Simulation summary

Sb<sub>2</sub>Se<sub>5</sub> (Fdd2) by r²SCAN+rVV10 -> formation energy from the elements -0.14 eV per atom